Simulation summary

When Pb₂SeTe (space group Pm) is calculated with GFN1-xTB (tight binding), the unit cell volume is 339.3 Å³, the number of formula units Z is 3 and the volume per atom is 28.28 Å³.

We ran MACE-MPA-0 (machine-learned potential) on ordered Hf₃.₅Zr₀.₅CN (space group C2) and found that its unit-cell volume is 384.0 Å³, its number of atoms in the cell is 24 and its volume per atom is 16.00 Å³.

When Al₄NP₂Sb (space group P-4m2) is calculated with DFT (r2SCAN), the unit cell volume (Z = 1) is 152.8 Å³ and the volume per atom is 19.10 Å³.

When RuPdGaAl (space group F-43m) is calculated with DFT (r2SCAN), the unit cell volume (Z = 4) is 218.9 Å³.

We ran N12 on CaB₂Se₄ (space group Cccm) and found that its unit cell volume is 574.8 Å³ and its number of atoms in the cell is 28.

When Cs₃Li₂Br₅ (space group Imm2) is calculated with DFT-PBEsol, the conventional cell volume is 651.4 Å³ and the number of formula units Z is 2.

We ran DFT (r2SCAN) on Au₂AgCo₂Zn₂ (space group C2/m) and found that its unit-cell volume (Z = 2) is 204.0 Å³ and its volume per atom is 14.57 Å³.

When ordered Ga₀.₂₅Al₀.₇₅As₀.₇₅Sb₀.₂₅ (space group Amm2) is calculated with DFT (r2SCAN), the unit cell volume is 391.5 Å³ and the number of atoms in the cell is 16.

When CVMo (space group P3m1) is calculated with PET-OMat-S (machine-learned potential), the cell volume V (Z = 3) is 106.0 Å³.

When chalcopyrite CuGaTe₂ is calculated with hybrid DFT (HSE06), the unit cell volume (16 atoms) is 442.2 Å³.

When S (space group R-3m) is calculated with MACE-MPA-0+D3(BJ) (machine-learned potential), the conventional cell volume (hexagonal axes) is 135.5 Å³ and the number of atoms in the cell is 6.

When In2GaP2As (space group Imm2) is calculated with DFT-PBE, the unit-cell volume is 306.0 Å³, the number of atoms in the cell is 12 and the volume per atom is 25.50 Å³.

We ran r2SCAN+rVV10 on AgNiPS4 (space group P21/m) and found that its volume of the conventional unit cell (Z = 2) is 266.1 Å³.

When ordered Zn₀.₂₅Mg₀.₇₅Se₀.₂₅S₀.₇₅ (space group Pmm2) is calculated with r2SCAN+D4, the unit-cell volume (8 atoms) is 180.0 Å³.

When Ti₈Mn₃Ag (space group P4/mmm) is calculated with PET-OMat-S (machine-learned potential), the unit cell volume is 183.7 Å³, the number of formula units Z is 1 and the volume per atom is 15.31 Å³.

We ran SCAN+rVV10 on SnTe₃ (space group P4/mmm) and found that its unit cell volume (4 atoms) is 125.2 Å³.